Task: estimate the r²SCAN result for Nb1 Pd12 Sn3 in P4/mmm.
Answer: interband ε2 averaged over 800–2500 nm 47

Task: estimate the r²SCAN result for CaAg6Sn2 in P4/mmm.
Answer: interband ε2 averaged over 800–2500 nm 29

Q: What does r²SCAN give for Cu1 La2 Pd4 Sb3 in P-4m2?
A: The interband ε2 averaged over 800–2500 nm is 30.

Q: What does r²SCAN give for SrCa3Pd8 in R3m?
A: The interband ε2 averaged over 800–2500 nm is 34.

Task: estimate the r²SCAN result for Cu2Ag3Au2 in Cmmm.
Answer: interband ε2 averaged over 800–2500 nm 30

Q: What does r²SCAN give for Ge3 Zr5 in I4/mcm?
A: The interband ε2 averaged over 800–2500 nm is 32.

Task: estimate the r²SCAN result for Al2 Au1 Hf1 in P4/mmm.
Answer: interband ε2 averaged over 800–2500 nm 18

Q: What does r²SCAN give for Ti3Ir4Al in Pmma?
A: The interband ε2 averaged over 800–2500 nm is 30.

Task: estimate the r²SCAN result for C1 Co2 Ru1 Y1 in P4/mmm.
Answer: interband ε2 averaged over 800–2500 nm 25

Q: What does r²SCAN give for Sc2 Se1 in C2/m?
A: The interband ε2 averaged over 800–2500 nm is 22.

Task: estimate the r²SCAN result for Al1 Mo1 Zn2 in P4/mmm.
Answer: interband ε2 averaged over 800–2500 nm 21

Q: What does r²SCAN give for C1 La8 Pd2 Ru1 in P2/m?
A: The interband ε2 averaged over 800–2500 nm is 34.

Task: estimate the r²SCAN result for Al1 Pd5 Sc2 in Pbam.
Answer: interband ε2 averaged over 800–2500 nm 30

Q: What does r²SCAN give for Al1 Cu3 in P4/mmm?
A: The interband ε2 averaged over 800–2500 nm is 3.3.

Task: estimate the r²SCAN result for Ti3Mn in Cmcm.
Answer: interband ε2 averaged over 800–2500 nm 36

Q: What does r²SCAN give for Ta2WRh in P4/mmm?
A: The interband ε2 averaged over 800–2500 nm is 41.

Task: estimate the r²SCAN result for Ge1 Sn3 Sr2 in Pmm2.
Answer: interband ε2 averaged over 800–2500 nm 22

Q: What does r²SCAN give for Nb2Au in P4/nmm?
A: The interband ε2 averaged over 800–2500 nm is 35.

Q: What does r2SCAN+rVV10 give for Ir1 La4 P1 Se2 in P2/m?
A: The interband ε2 averaged over 800–2500 nm is 7.1.

Task: estimate the r²SCAN result for Ba3Ir2Sn4 in C2/m.
Answer: interband ε2 averaged over 800–2500 nm 20

Q: What does r²SCAN give for Al3 Ba1 Ni2 in Cmcm?
A: The interband ε2 averaged over 800–2500 nm is 38.

Q: What does r2SCAN+rVV10 give for Sb4 Y3 Zr1 in Cmmm?
A: The interband ε2 averaged over 800–2500 nm is 8.8.

Q: What does r²SCAN give for Ga3 Ti2 in Fdd2?
A: The interband ε2 averaged over 800–2500 nm is 31.

Task: estimate the r²SCAN result for Cu1 In5 Y3 in P-62m.
Answer: interband ε2 averaged over 800–2500 nm 34